DFT results

[HSE06 hybrid DFT] rhombohedral NaCo(CO3)2 [R-3, No. 148]: calculated least direct gap = 4.30 eV